Task: estimate the HSE06 hybrid DFT result for monoclinic Sc$_{2}$MnS$_{4}$ (#12).
Answer: calculated bandgap energy 2.15 eV

Q: What does HSE06 hybrid DFT give for Rh2UO6 (#136)?
A: The calculated bandgap energy is 2.06 eV.